DFT results

r²SCAN run on monoclinic K3Ba2TcO6 (space group C2/m, no. 12) finished: cell volume per atom = 18 Å³ per atom